r2SCAN+U predicts that SnMnLaBaO6 (space group Cm) has a net magnetic moment of 4.0 μB per formula unit.
r2SCAN meta-GGA predicts that MnFe3In2 (space group Cmmm) has a net magnetic moment of 11.45 μB per formula unit.
r2SCAN meta-GGA gives AgLi2F4 (space group C2/c) a net magnetic moment of 0.00 μB per formula unit.
r2SCAN+rVV10 gives Mo2SnHgS4 (space group R-3m) a net magnetic moment of 0.00 μB per formula unit.
r2SCAN meta-GGA gives K2PtAs2 (space group Pnma) a net magnetic moment of 0.00 μB per formula unit.
r2SCAN+rVV10 predicts that In12Pt7La2 (space group P-6) has a net magnetic moment of 0.00 μB per formula unit.
r2SCAN meta-GGA gives AgNi9Nb2 (space group P4/mmm) a net magnetic moment of 0.00 μB per formula unit.
r2SCAN+rVV10 predicts that BaNpSe3 (space group Pnma) has a net magnetic moment of 0.00 μB per formula unit.
r2SCAN meta-GGA gives TaNb2VTe8 (space group P-3m1) (remark: the magnetic order is undecided) a net magnetic moment of 1.86 μB per formula unit.
r2SCAN meta-GGA gives BiGa3In2Ba5 (space group P-6m2) a net magnetic moment of 0.00 μB per formula unit.
r2SCAN+rVV10 predicts that AlB2-type TaB2 (space group P6/mmm) has a net magnetic moment of 0.00 μB per formula unit.
r2SCAN+U gives TlNiInF6 (space group P312) a net magnetic moment of 2.00 μB per formula unit.